Calculated properties

Formula; Symmetry; System; Theory; Remark; Result; experiment
K2Mn3Cl8; R-3m; -; r2SCAN+U+rVV10; -; formation energy from the elements -1.82 eV atom⁻¹; -
Mn(PO4)(OH); P-1; -; r2SCAN+U; -; "mean Bader atomic volume of manganese 6.5 Å^3; mean Bader atomic volume of hydrogen 1.7 Å^3; mean Bader atomic volume of phosphorus 2.7 Å^3; mean Bader atomic volume of oxygen 13.8 Å^3"; -
AgCuCdSiTe4; I-4; (110) facet; r2SCAN+rVV10; perhaps lowered by a distortion; surface energy γ 0.54 J/m^2; -
Ca2Al2SiO7; P2_1; -; r²SCAN; -; "Kurtz–Perry effective second-harmonic generation coefficient d_KP 0.24 pm/V; maximum SHG coefficient d for parallel pump and harmonic polarizations 0.36 pm/V; Miller's ratio 0.040 pm/V"; -
C17H12BrNO; P-1; -; r2SCAN+rVV10; -; bulk modulus B 13 GPa; -
V2S3; P-1; -; r²SCAN; -; "elastic shear modulus 53.9 GPa; modulus of elasticity 130 GPa; Poisson's ratio ν 0.20; crystallographic density D_x 3.82 g/cm^3; bulk modulus (K) 72.5 GPa; Ranganathan–Ostoja-Starzewski anisotropy index 0.15"; V2S3 (phase not stated): density 4.7 g/cm³ (specific gravity)
ZrCo6As4; P-6m2; -; r²SCAN; metallic, and in good metals electrons carry most of the heat; "bulk-to-shear modulus ratio 2.11; compressional wave velocity 5.64 km s⁻¹; transverse sound velocity 3.04 km s⁻¹; Debye velocity 3.40 km s⁻¹; θ_D 430 K; κ_L,min 1.2 W/m·K"; -
SrScSi4N7; P6_3mc; -; r²SCAN; -; static relative permittivity 14.2; -
LuAlO3; R-3c; -; r²SCAN; -; "O 2p orbital occupancy per atom 5.1; band center ε_2p − E_VBM of occupied O states -2.45 eV"; -
Li7(NH)3(NH2); Pna2_1; -; r²SCAN; -; "mean Bader atomic volume of lithium 3.2 Å^3; mean Bader atomic volume of nitrogen 21.2 Å^3; mean Bader atomic volume of hydrogen 4.2 Å^3"; -
Rb2AgVSe4; Fddd; -; r2SCAN+rVV10; -; "energy above the convex hull 0.0 meV per atom; cohesive energy (E_coh) 3.58 eV atom⁻¹; crystallographic density D_x 4.45 g/cm^3"; -
YSe2; P4/nmm; -; r²SCAN; -; volume 22.9 Å³/atom; -
chalcopyrite CuAlSe2; -; (102) facet, outermost layer CuAlSe2, subsurface CuAlSe2, from the bulk band edges; HSE06; -; surface electron affinity χ 3.72 eV; -
Sr6Ag5Zn; Cmmm; -; r²SCAN; -; "reflectance at 450 nm 50 %; reflectance at 550 nm 39 %; reflectance at 633 nm 40 %; reflectance at 650 nm 42 %"; -
LiVPtZn; F-43m; -; HSE06; doubtful: a missing or small moment may come from starting with too little spin, or none; "calculated lowest direct band-gap energy E_dir 0.823 eV; Voigt–Reuss–Hill shear modulus 71.87 GPa; E_VRH 186.8 GPa; C11 205.3 GPa; C12 130.7 GPa; C44 111.2 GPa"; -
Bi6WO12; R-3; -; PBEsol; -; "C13 56.18 GPa; C33 209.8 GPa; C44 29.53 GPa; Poisson's ratio (Hill) 0.340; v_L (polycrystal) 3.757 km s⁻¹; speed of sound (shear waves, polycrystal) 1.850 km s⁻¹"; -